Rb2AgYF6 [Fm-3m] by PBEsol → unit cell volume (Z = 4) 744.2 Å³